DFT results

orthorhombic Ni$_{2}$Co$_{3}$Ru$_{5}$ in Amm2, Amm2 site ordering, fraction of unlike pairs = 30%
functional: PBEsol+DMFT
max. long-lived d moment (PM state): 0.781 μ_B
largest unscreened (instantaneous) d-shell local moment: 1.640 μ_B
quasiparticle mass enhancement 1/Z: 1.753